Simulation summary

NaLiGeF₆ [P3̄1c, No. 163] | r2SCANh | calculated energy gap: 8.67 eV
SeO₂Cl₂ [P2₁/c, No. 14] | r2SCAN+D4 | atomic volume: 21.1 Å3/atom
TaNbMo [P3m1] | PET-OMat-S (machine-learned potential) | elastic stiffness coefficient c44: 62.70 GPa | Voigt-Reuss-Hill Poisson ratio ν_VRH: 0.383 | longitudinal acoustic velocity (polycrystalline average): 4.788 km s⁻¹ | polycrystalline transverse sound velocity: 2.083 km s⁻¹ | Debye temperature from elastic constants: 270.5 K
zinc-blende AlAs [F-43m], +4.5% uniaxial strain along [001], other dimensions held | GFN1-xTB (tight binding) | E_strain: 11.82 meV per atom | tension-positive uniaxial stress: 3.835 GPa
beta-trilithium nitride [P6₃/mmc, No. 194], +3% uniaxial strain along [1-100] | PBE+D4 | calculated smallest direct gap: 2.184 eV
magnesium diiodide [R3̄m, No. 166], -1.6% biaxial strain in the (0001) plane | SevenNet-l3i5+D3(BJ) (machine-learned potential) (remark: without LO-TO splitting) | top zone-centre optical mode: 237 cm^-1
Bi₂SnS₅ [Pbam, No. 55] | r²SCAN | density: 6.07 g cm⁻³ | ΔE vs. competing phases: 69 meV per atom | atomisation energy per atom: 3.18 eV per atom
FrCaI₃ [Pnma, No. 62] | r2SCAN+rVV10 | density: 4.71 g cm⁻³ | ΔE vs. competing phases: 9 meV per atom